Ruddlesden–Popper Zr$_2$Ba$_3$O$_7$, barium vacancy (VBa), site 4e at 0 0 0.19 | r2SCAN with HSE06 band edges | ZPL (e⁻ capture at q = -1) 3.65 eV | d$_{FC}$ (electron capture, initial charge state -1) 1.31 eV | average phonon energy ⟨ħω⟩ for electron trapping at a defect of charge -1 46 meV | Huang–Rhys factor (lower bound) for electron capture in the -1 charge state 28.2 | classical energy barrier to non-radiative electron capture by the defect in charge state -1 1.04 eV | PL peak position for radiative electron capture by the -1 charge state 2.34 eV
K4Ag2AsP (Amm2) | DFT-HSE06 | theoretical minimum direct band gap 1.96 eV | theoretical electronic band gap E$_g$ with SOC included 1.81 eV
CdSe (110) [F$\bar{4}$3m] covered by VB$_2$ (10$\bar{1}$2) [P6/mmm] | r2SCAN+rVV10 | shortest interatomic distance across the interface 2.27 Å | interface dipole -0.602 eV
Ag$_2$V$_2$C (R$\bar{3}$m) | DFT-HSE06 | minimum optical phonon frequency ω$_{min}$ at the Γ point (imaginary modes negative) 55.32 cm-1
BiMgTaO5 (Pbca) | DFT-r2SCAN | ΔE$_{hull}$ 41 meV atom⁻¹ | cohesive energy 5.80 eV/atom | density 8.01 g/cm^3 | E$_{form}$ (SOC) -2.469 eV/atom
Ga$_4$Pt$_6$Sr (P$\bar{6}$m2) | DFT-r2SCAN | Sr-site V$_{zz}$ -4.05 ×10²¹ V/m² | Sr quadrupolar asymmetry parameter η$_Q$ 0.00 | Sr quadrupolar coupling magnitude 29.9 MHz | maximum strontium nuclear quadrupole resonance (NQR) frequency 4.98 MHz
Ga$_5$Cu$_2$Mg$_4$ (P2/m) | DFT-r2SCAN | bare plasma frequency ω$_{pl}$ 6.61 eV | r.m.s. Fermi speed 9.63 ×10⁵ m/s | ρ$_0$ × λ 11.7 ×10⁻¹⁶ Ω m² | ω$_p$,min 5.61 eV | maximum Drude plasma frequency 7.94 eV | figure of merit ρλ along the optimal transport axis 8.91 ×10⁻¹⁶ Ω m²
HfMgN$_2$ (I4$_1$/amd), carbon dopant on a nitrogen site (CN), in the growth that favours it most | r2SCAN with HSE06 band edges | formation energy E$_f$ of the defect with charge +3 for a Fermi level at the top of the valence band 1.57 eV | formation energy E$_f$ of the defect with charge +2 for a Fermi level at the top of the valence band 2.23 eV | formation energy E$_f$ of the defect with charge +1 for a Fermi level at the top of the valence band 2.00 eV | formation energy E$_f$ of the defect with charge 0 for a Fermi level at the top of the valence band 2.00 eV | formation energy E$_f$ of the defect with charge -1 for a Fermi level at the top of the valence band 2.65 eV
ZnTiB$_2$O$_6$ (P2$_1$/c), boron vacancy (VB), in the growth that favours it most | r2SCAN with HSE06 band edges | formation energy E$_f$ of the defect with charge -3 for a Fermi level at the top of the valence band 9.74 eV
SrGeTeO$_6$ (P312), chromium dopant on a tellurium site (CrTe), in the growth that favours it most | r2SCAN with HSE06 band edges (remark: further charges may be stable) | formation energy E$_f$ of the defect with charge 0 for a Fermi level at the top of the valence band 2.45 eV | formation energy E$_f$ of the defect with charge -1 for a Fermi level at the top of the valence band 5.04 eV | formation energy E$_f$ of the defect with charge -2 for a Fermi level at the top of the valence band 9.03 eV | formation energy E$_f$ of the defect with charge -3 for a Fermi level at the top of the valence band 14.46 eV
Au$_2$V (P6/mmm), on the lattice of NbAu2 | DFT-r2SCAN (remark: doubtful) | incompressibility 112 GPa
Ca6FeN5 (P63/mcm), (10-12) surface, ending in Ca over N, Ca, N, Ca and N | DFT-r2SCAN | on-site magnetic moment μ of the outermost Fe atoms 2.12 μB
Pb$_4$S$_2$SeTe (Cm) | DFT-PBEsol (remark: without LO-TO splitting) | maximum zone-center phonon frequency (no LO-TO splitting) 187 cm-1
Cu (111) on ZrO$_2$ (210) (polar orthorhombic hafnia type) | r2SCAN+rVV10 (remark: this method failed a lab check: a work of adhesion's change between two substrates) | interface separation energy 1.06 J/m2 | work of adhesion W$_{ad}$ (at most 2γ_metal) 1.06 J/m2 | angle of contact 115 degrees [measured: Cu on ZrO2: work of adhesion = 0.65 J/m² (liquid metal)]
Mo$_2$Ba$_5$O$_{10}$ (Cc), neutral oxygen vacancy (VO), site 4a at 0.43 0.43 0.36, O-rich | r2SCAN+U | defect formation enthalpy ΔH$_f$ 4.1 eV
hexagonal GaN, scandium–zinc defect pair (ScGa–ZnGa) | DFT-HSE06 (remark: shallow levels aren't counted) | highest stable q 0 e | minimum stable defect charge q -1 e